tin nickel fluoride Sn$_2$NiF$_6$ [P$\bar{3}$, #147] / BEEF-vdW / enthalpy of formation -2.15 eV per atom
cesium rhodium fluoride Cs$_2$RhF$_6$ [I4/mmm, #139] / DFT-r2SCAN / enthalpy of formation -2.48 eV per atom
Cd5MgS3Se3 [P3m1] / DFT-PBEsol / enthalpy of formation -0.70 eV per atom
KSbCl6 [C2/c] / r²SCAN+rVV10 / enthalpy of formation -1.33 eV per atom